1. Li$_2$ZnGeSe$_4$ (space group No. 121): hybrid DFT (HSE06) unit cell volume (Z = 2) 370.4 Å³, volume per atom 23.15 Å³
2. K$_2$VF$_5$ (space group No. 12): PBE+U unit cell volume (32 atoms) 515.5 Å³
3. TiFeO$_3$ (space group No. 161): DFT-PBE unit cell volume (hexagonal axes) 315.0 Å³, number of formula units Z 6
4. La$_2$Os$_4$GaCu$_3$C$_2$ (space group No. 107): DFT-PBEsol unit cell volume (Z = 2) 366.1 Å³
5. Sc$_2$Zr$_3$Si$_4$ (space group No. 14): DFT (r2SCAN) unit cell volume (18 atoms) 341.3 Å³
6. AlN (space group No. 216): LAK unit cell volume 83.95 Å³, number of formula units Z 4
7. CuW$_2$O$_6$ (space group No. 51): DFT (r2SCAN) unit cell volume (72 atoms) 967.0 Å³, volume per atom 13.43 Å³
8. rock-salt CaSe: PET-MAD (a learned potential that was trained on r²SCAN), at its own relaxed structure and not DFT's unit cell volume 209.9 Å³, number of formula units Z 4, volume per atom 26.24 Å³
9. HfTi$_3$P$_2$ (space group No. 107): DFT (r2SCAN) unit cell volume 184.7 Å³, number of formula units Z 2
10. MgAu2F12 (space group P-4m2): rev-vdW-DF2 unit cell volume (15 atoms) 232.9 Å³
11. Ta$_2$Ti$_5$ (space group No. 139): r²SCAN+D3(BJ)-ATM unit cell volume (Z = 2) 240.8 Å³
12. CsIO$_3$ (space group No. 160): r²SCAN0 unit cell volume (hexagonal axes) 304.3 Å³, number of formula units Z 3
13. KVO$_2$(SeO$_3$) (space group No. 14): DFT (r2SCAN) unit cell volume 583.7 Å³, number of formula units Z 4
14. Al₂GaInN₄ (space group P3m1): DFT (LDA) unit cell volume (8 atoms) 93.08 Å³, volume per atom 11.63 Å³
15. 4H-ZnS (space group P63mc): DFT-PBEsol unit cell volume (8 atoms) 153.6 Å³
16. AlGeBi (space group I41md): r²SCAN+rVV10 unit cell volume (12 atoms) 347.0 Å³
17. hexagonal Ge$_2$Sb$_2$Te$_5$ (space group No. 164): r²SCAN+D4 unit cell volume (9 atoms) 270.4 Å³
18. tellurantimony (Sb$_2$Te$_3$): r²SCAN+rVV10 unit cell volume (hexagonal axes) 492.6 Å³, number of atoms in the cell 15, volume per atom 32.84 Å³
19. CoFeF$_6$ (space group No. 14): r²SCAN+U unit cell volume (16 atoms) 198.1 Å³, volume per atom 12.38 Å³
20. Ta$_8$Hg (space group No. 139): HSE12s unit cell volume 329.1 Å³, number of atoms in the cell 18
21. TiSiC$_2$ (space group No. 115): DFT-PBEsol unit cell volume 46.46 Å³, number of formula units Z 1, volume per atom 11.62 Å³
22. In$_4$GaP$_3$As$_2$ (space group No. 160): hybrid DFT (HSE06) unit cell volume (hexagonal axes) 771.3 Å³, number of atoms in the cell 30, volume per atom 25.71 Å³
23. TiCuAl$_5$ (space group No. 8): EAM (force field) unit cell volume (14 atoms) 227.0 Å³, volume per atom 16.22 Å³
24. HfGa$_2$Al (space group No. 119): DFT (r2SCAN) unit cell volume 134.6 Å³, number of formula units Z 2
25. CuC$_4$N$_3$ (space group No. 46): DFT (r2SCAN) unit cell volume 455.0 Å³, number of atoms in the cell 32
26. W2IrCo (space group P4/mmm): DFT (r2SCAN) unit cell volume 55.63 Å³, number of atoms in the cell 4
27. LaPtZnAl$_2$ (space group No. 107): DFT-PBEsol unit cell volume 194.2 Å³, number of atoms in the cell 10
28. CaYGeH (space group No. 187): PET-OMAD-S (machine-learned potential) unit cell volume (Z = 1) 86.10 Å³, volume per atom 21.52 Å³
29. AlSi$_5$As$_8$ (space group No. 111): DFT (r2SCAN) unit cell volume (14 atoms) 306.9 Å³
30. MgZrN$_2$ (space group No. 46): DFT-PBEsol unit cell volume (16 atoms) 276.1 Å³
31. Zn$_3$Al$_2$O$_6$ (space group No. 160): DFT-PBEsol unit cell volume (hexagonal axes, 33 atoms) 345.5 Å³
32. 2H-SnS$_2$ (space group No. 164): PBE+D3(BJ) unit cell volume (3 atoms) 67.70 Å³